Calculated properties

## hexagonal BN, vanadium hopping between interstitial positions, 2+ charge state, unpaired electrons: 3
HSE results
remark: this method missed its lab check
diffusion barrier in the (0 0 1) plane: 1.54 eV